Task: estimate the DFT (r2SCAN) result for FeCoSi (iron cobalt silicide) in No. 62.
Answer: unit-cell volume (12 atoms) 132.3 Å³ and volume per atom 11.03 Å³

Q: What does DFT (r2SCAN) give for the Ti-Ga compound TiGa3 in No. 221?
A: The volume of the unit cell is 61.68 Å³ and the number of formula units Z is 1.

Q: What does r²SCAN+rVV10 give for B2H5Cl in No. 11?
A: The volume of the conventional unit cell is 184.6 Å³ and the number of formula units Z is 2.

Task: estimate the hybrid DFT (HSE06) result for Ga2LiCsS2Cl4 in No. 144.
Answer: cell volume V 845.1 Å³ and number of formula units Z 3

Q: What does PET-OMat-S (machine-learned potential) give for L10 NiCo?
A: The unit cell volume (Z = 1) is 21.65 Å³.

Q: What does AM05 give for the W-Pd compound WPd4 in No. 166?
A: The volume of the conventional unit cell (hexagonal axes) is 220.0 Å³ and the number of atoms in the cell is 15.

Task: estimate the PET-OMat-S+D3(BJ) (machine-learned potential) result for PrSF in P4/nmm.
Answer: unit-cell volume 108.9 Å³ and number of atoms in the cell 6

Q: What does hybrid DFT (HSE06) give for the Hf-Pt-Al-Ga compound Hf2Pt12AlGa in No. 139?
A: The cell volume is 492.4 Å³, the number of formula units Z is 2 and the volume per atom is 15.39 Å³.

Task: estimate the PET-OMAD-S+D3(BJ) (machine-learned potential) result for ScSbSe3 in No. 11.
Answer: unit-cell volume (10 atoms) 240.5 Å³ and volume per atom 24.05 Å³

Task: estimate the PET-MAD-S 1.6 (machine-learned potential) result for GaAlIn4As3Sb3 in No. 8.
Answer: volume of the conventional unit cell (24 atoms) 711.3 Å³ and volume per atom 29.64 Å³

Q: What does DFT (LDA) give for In2O (indium oxide) in No. 224?
A: The unit cell volume is 121.5 Å³, the number of atoms in the cell is 6 and the volume per atom is 20.26 Å³.

Task: estimate the DFT-PBEsol result for Hg5S3Se2 in I-4m2.
Answer: unit cell volume 534.2 Å³, number of formula units Z 2 and volume per atom 26.71 Å³

Q: What does r²SCAN+D4 give for TaI2BrF6 in P1?
A: The conventional cell volume (Z = 1) is 232.9 Å³.

Task: estimate the HSE06+D3 result for CuZn2InSe4 (copper zinc indium selenide) in No. 121.
Answer: unit cell volume (Z = 2) 367.2 Å³

Q: What does DFT-PBEsol give for NbSi7C8 in No. 156?
A: The unit cell volume is 172.6 Å³, the number of atoms in the cell is 16 and the volume per atom is 10.79 Å³.

Task: estimate the DFT (r2SCAN) result for Ca2Ir2Al in Immm.
Answer: volume of the unit cell (10 atoms) 204.2 Å³